monoclinic GaAgY (C2/m, No. 12) was studied in DFT-PBEsol, where its Debye temperature derived from elastic moduli equals 298.2 K.

Within PET-OMAD-S (machine-learned potential), hexagonal GaP is found to have a Debye temperature derived from elastic moduli of 397.5 K. Experiment gives GaP (F-43m) a Debye temperature of 446 K (300 K).